First-principles data

Formula; Space group; System; Theory; Remark; Result
inverse perovskite Sr3GeO; Pnma, orthorhombic; missing Sr atom, 4c site at fractional coordinates (0.01, 0.25, 0.06), growth optimized for forming this defect; r2SCAN+rVV10 with HSE06 band edges; From another starting structure this defect rearranged the whole cell, so a lower form exists, its energies are upper limits, and its levels may be wrong; formation energy with Fermi level in mid gap 0.99 eV
Ca3Pd3Zn; Cmcm; -; r2SCAN; -; "shear modulus 25.8 GPa; Young's modulus 68.0 GPa; Poisson ratio 0.32; density 5.45 g/cm³; hydrostatic bulk modulus 62.2 GPa; universal anisotropy index 0.17"
Ti3VN; Pm-3m, cubic; -; r2SCAN; -; "nearest neighbours (Ti–N) 2.06 Å; nearest neighbours (Ti–V) 2.91 Å"
BaAgN; C2/m, monoclinic; temp. 300 K; r2SCAN+rVV10; "metallic, and in good metals electrons carry most of the heat; the lattice part leaves out scattering by electrons, so may be too high"; "lattice thermal conductivity 1.2 W/(m K); isotopically pure lattice thermal conductivity 1.2 W/(m K); lattice thermal conductivity in 100 nm grains 0.96 W/(m K); lattice thermal diffusivity 0.76 mm²/s; isochoric heat capacity 1.60 MJ/(m³ K); heat capacity weighted anharmonic linewidth percent of frequency 4.5"